Computed values

Calculations on a (101) slab of Mg8MoSn7Sb16 (magnesium molybdenum tin antimonide) [P-4] with r2SCAN+rVV10 (remark: may be polar) yield a surface energy of 0.6 J/m².

With r2SCAN, we obtain for a (100) slab of DyMoO4Br [P-1] a surface energy of 0.4 J/m².

With r2SCAN, we obtain for a (10-11) slab of intermetallic Nb2NiAl3 [P63/mmc] (top layer a half layer of Ni, then 2 Al) a surface energy of 2.5 J/m².

Calculations on a (101) slab of MgSe2 (magnesium selenide) [Pnnm] (top layer Se, then Mg) with r2SCAN yield a surface energy of 0.3 J/m².

With HSE06, we obtain for a (001) slab of ScCuSe2 (scandium copper selenide) [C2/m] (11.7 Å film) a surface energy of 0.2 J/m².

With r2SCAN, we obtain for a (001) slab of FeB-type YbCu (top layer YbCu, then YbCu) a surface energy of 1.0 J/m².

Calculations on a (11-20) slab of intermetallic Ti2V4W3 [P-3m1] (8.7 Å film) with HSEsol (remark: doubtful: it includes the strain energy of another functional's geometry) yield a surface energy of 2.9 J/m².

Calculations on a (001) slab of AgAl3As2Se2 [P-4m2] with r2SCAN yield a surface energy of 0.3 J/m².

With SCAN+rVV10, we obtain for a (010) slab of Cu2ZnSiO4 [C2/m] (7.0 Å film) (remark: doubtful: it includes the strain energy of another functional's geometry) a surface energy of 1.1 J/m².

Calculations on a (100) slab of orthorhombic perovskite LaCrO3 (top layer 2 O, then La) with r2SCAN+U yield a surface energy of 1.6 J/m².

Calculations on a (110) slab of intermetallic Cd2Zn [Fm-3m] with r2SCAN yield a surface energy of 0.7 J/m².

With r2SCAN, we obtain for the (100) surface of half-Heusler YPdSb [F-43m] (ending in half a plane of Pd over YSb) a surface energy of 1.1 J/m².

Calculations on the (100) surface of Pt3Bi2Sb [Cmcm] with PBEsol yield a surface energy of 0.8 J/m².

With r2SCAN+rVV10, we obtain for a (100) slab of BaLaSi2 (barium lanthanum silicide) [Cmcm] (4.6 Å film) (remark: doubtful: it includes the strain energy of another functional's geometry) a surface energy of 1.0 J/m².

With r2SCAN, we obtain for a (110) slab of γ′-TiCo3 a surface energy of 2.7 J/m².

Calculations on the (001) surface of HfZrSb [I4/mmm] with r2SCAN yield a surface energy of 1.2 J/m².

With r2SCAN+rVV10, we obtain for a (102) slab of ordered Hg0.5Cd0.25Zn0.25Te [I-42m] a surface energy of 0.3 J/m².

With r2SCAN, we obtain for a (010) slab of intermetallic Sr8RhAu2 [C2/m] (9.6 Å film) a surface energy of 0.4 J/m².

With r2SCAN, we obtain for a (001) slab of Ag(AsF6)F [Pnma] (top layer 2 F, then F, As (out of AsF2), F, 2 F (out of AsF2) and F) (remark: The electron affinity lies outside the usual range, so it may be wrong) a surface energy of 0.2 J/m².

With r2SCAN, we obtain for the (101) surface of Ag2MgGeS4 [I-4] (remark: may be polar) a surface energy of 0.5 J/m².

With r2SCAN, we obtain for a (31-1) slab of SrZn3O4 (strontium zinc oxide) [Cm] (remark: may be polar) a surface energy of 1.0 J/m².

With r2SCAN, we obtain for the (20-21) surface of Ti6Al2C [P-3m1] a surface energy of 1.9 J/m².

Calculations on a (10-17) slab of Sc3Ni7B2 (scandium nickel boride) [R-3m] (no spin) with r2SCAN yield a surface energy of 2.2 J/m².

Calculations on a (230) slab of MgAl2SiP4 [Pmn21] with r2SCAN+rVV10 yield a surface energy of 1.0 J/m².